hexagonal TiPtAl (space group P6₃/mmc)
functional: DFT-r2SCAN
sizes of spin moments (with spin-orbit coupling, Ti): 0.40 μB